Calculated properties

When amorphous Si81Zr12B7 oxynitride with 6% N is calculated with r2SCAN (remark: a learned potential made the glass), the static dielectric constant is 4.803. When (HfO2)0.63(ZrO2)0.22(TiO2)0.15 glass is calculated with r2SCAN (remark: a learned potential made the glass), the static dielectric constant is 21.586.